First-principles data

| formula | symmetry | system | method | mean magnitude of m_s(Fe) inside atomic spheres [μ_B] |
|---|---|---|---|---|
| GaxFe1−xN (x = 0.5) | F-43m, #216 | random alloy | r2SCAN | 3.36 |